First-principles data

When trigonal chromium titanium selenide (Cr4TiSe8) (P-3m1, No. 164) is calculated with SevenNet-l3i5 (machine-learned potential) (remark: without LO-TO splitting), the ω_max(Γ) is 295 cm⁻¹.

We ran Stillinger-Weber (force field) on trigonal cadmium mercury zinc selenide (CdHgZn2Se4) (P3m1, No. 156) (sheared by +6.75% between the [11-20] and [1-100] axes) (remark: without LO-TO splitting) and found that its ω_max(Γ) is 322 cm⁻¹.